Q: What does r2SCAN+rVV10 give for the R-3m LiRhO2(10-14)/Pca2_1 PtGeSe(010) interface?
A: The work of separation is 1.13 J m-2, the minimum atom–atom distance between film and substrate is 2.34 Å and the interface dipole barrier is -1.02 eV.

Task: estimate the r2SCAN+rVV10 result for the P6_3/mmc rhodium monotelluride (10-10)/P4/mcc niobium tetratelluride (100) interface.
Answer: work of separation 0.385 J m-2, minimum atom–atom distance between film and substrate 2.96 Å and work function of the film minus that of the substrate -0.0912 eV